Task: estimate the DFT (r2SCAN) result for TaNbSb4 [Cm].
Answer: elastic stiffness constant C44 103 GPa, elastic stiffness constant C55 74.0 GPa, elastic stiffness constant C66 67.3 GPa, elastic stiffness constant C15 5.3 GPa, elastic stiffness constant C25 14.5 GPa and elastic stiffness constant C35 -10.4 GPa

Task: estimate the DFT (r2SCAN) result for Y3Ni2Sn2 [Immm].
Answer: plasma energy ħω_p 2.16 eV, rms electron group velocity at E_F 3.13 ×10⁵ m/s, resistivity–mean free path product (ρλ) 35.7 ×10⁻¹⁶ Ω m², lowest plasma frequency ω_p 1.52 eV, ħω_p (max) 2.75 eV and ρ × λ (best axis) 21.9 ×10⁻¹⁶ Ω m²

Q: What does DFT (r2SCAN) give for Sc2TiPt2In3 [Amm2]?
A: The bulk elastic modulus is 112 GPa.

Task: estimate the DFT (PBEsol) result for AgGaSe2 [R-3m].
Answer: lowest zone-center optical phonon frequency (negative if imaginary) 60.43 cm-1

Task: estimate the r2SCAN with HSE06's shift result for amorphous Si70B30 oxynitride with 9% N (remark: a learned potential made the glass).
Answer: computed optical band gap (Tauc) 6.649 eV and n at 633 nm 1.515

Q: What does r2SCAN+rVV10 give for LaIrC2 [P41]?
A: The mean atomic volume is 15 A^3/atom.

Q: What does r2SCAN shifted to the HSE06 gap give for GdCuO2 [R-3m]?
A: The long-wavelength refractive index is 2.09, the ε_inf is 4.39, the n(589 nm) is 2.18, the static electronic birefringence is 0.134, the birefringence at a wavelength of 589 nm is 0.172 and the Abbe number (ν_d) is 16.

Task: estimate the r2SCAN with HSE06 band edges result for a boron dopant on a carbon site (BC) in SiC [P63mc] (2a site (0, 0, 0.17), most favorable growth conditions for the defect).
Answer: defect formation energy at the valence band maximum (q = +1) 1.43 eV, defect formation energy at the valence band maximum (q = 0) 1.90 eV and defect formation energy at the valence band maximum (q = -1) 2.92 eV

Task: estimate the r2SCAN+U+rVV10 result for Cr3SBr4Cl3 [P3m1].
Answer: chromium 3d occupation number per atom 4.5, barycentre of the filled part of the Cr 3d band referenced to the valence band edge E_v -2.34 eV, sulfur 3p occupation number per atom 4.5, barycentre of the filled part of the S 3p band referenced to the valence band edge E_v -1.98 eV, bromine 4p occupation number per atom 5.3 and barycentre of the filled part of the Br 4p band referenced to the valence band edge E_v -2.35 eV

Task: estimate the DFT (r2SCAN) result for YFe2Co9 [P4/mbm].
Answer: average atomic basin volume of yttrium from Bader analysis 13.9 Å^3, average atomic basin volume of iron from Bader analysis 12.2 Å^3 and average atomic basin volume of cobalt from Bader analysis 12.3 Å^3

Q: What does PET-OMat-S (machine-learned potential) give for Nb2Rh [I4/mcm]?
A: The lowest zone-center optical phonon frequency (negative if imaginary) is 69.68 cm-1.

Task: estimate the DFT (r2SCAN) result for Ca2LaSbO6 [Pc].
Answer: elastic stiffness constant C46 -5.4 GPa